Simulation summary

Sc2Ni2Sn (space group P4/mbm); DFT-r2SCAN; absolute value of eQV_zz/h at the nickel nucleus: 28.4 MHz; Ni NQR frequency ν_NQR (highest line): 14.8 MHz; Sn-site Vzz: 13.6 ×10²¹ V/m²; Sn quadrupolar asymmetry parameter ηQ: 0.00
Ti2Ni2IrPdAl2 (space group P-4m2); DFT-r2SCAN; absolute value of eQV_zz/h at the palladium nucleus: 8.60 MHz; Pd NQR frequency ν_NQR (highest line): 2.46 MHz; Al-site Vzz: 0.34 ×10²¹ V/m²; Al quadrupolar asymmetry parameter ηQ: 0.92; absolute value of eQV_zz/h at the aluminum nucleus: 1.20 MHz; Al NQR frequency ν_NQR (highest line): 0.322 MHz
CsPbScCl6 (space group P312); r2SCAN+rVV10; absolute value of eQV_zz/h at the chlorine nucleus: 10.1 MHz; Cl NQR frequency ν_NQR (highest line): 5.35 MHz
Cs2Li2GeCl6 (space group C2/m); r2SCAN+rVV10; absolute value of eQV_zz/h at the lithium nucleus: 0.263 MHz; Li NQR frequency ν_NQR (highest line): 0.132 MHz; Ge-site Vzz: 1.84 ×10²¹ V/m²; Ge quadrupolar asymmetry parameter ηQ: 0.18; absolute value of eQV_zz/h at the germanium nucleus: 8.74 MHz; Ge NQR frequency ν_NQR (highest line): 1.45 MHz